Compound; Symmetry; Functional; Result
CsKAuP; P2₁/m, No. 11; HSE06; "volume of the unit cell 258.1 Å³; number of atoms in the cell 8"
Au₃Sn; Cmcm, No. 63; PBEsol; volume of the unit cell (Z = 4) 312.7 Å³
SnGeO₄; P2₁/c, No. 14; PBEsol; "volume of the unit cell 128.8 Å³; number of formula units Z 2"
Nd7Mn4InSi12; P4/m; PBE; "volume of the unit cell 469.4 Å³; number of formula units Z 1"
Pd₂ZrGa; Fm3̄m, No. 225; MS2; "volume of the unit cell 260.3 Å³; number of atoms in the cell 16"
C₂₀H₂₀CuN₁₀O₈; P1̄, No. 2; r2SCAN+rVV10; volume of the unit cell (Z = 1) 567.0 Å³
AgCuAl₂; Pmm2, No. 25; r2SCAN; "volume of the unit cell 59.42 Å³; number of atoms in the cell 4; volume per atom 14.85 Å³"
TiSiAs; P4/nmm, No. 129; r2SCAN; "volume of the unit cell 94.26 Å³; number of formula units Z 2"
MnPd₅Au₆; Cmmm, No. 65; r2SCAN; "volume of the unit cell 387.8 Å³; number of formula units Z 2"
tetragonal KO2; I4/mmm; r2SCAN; volume of the unit cell (6 atoms) 98.82 Å³
MnPt₂CoB₂; Cm, No. 8; PBEsol; volume of the unit cell (12 atoms) 127.6 Å³
MgMnCr₂Se₆; R3, No. 146; r2SCAN; "volume of the unit cell (hexagonal axes) 619.8 Å³; number of formula units Z 3; volume per atom 20.66 Å³"